DFT-PBEsol predicts that orthorhombic InAlBAs3 in Pmn2_1, orthorhombic has a volume of the conventional unit cell (12 atoms) of 249.9 Å³. DFT-PBEsol predicts that MoRh in P4/mmm has a unit cell volume of 28.50 Å³ and a number of formula units Z of 1.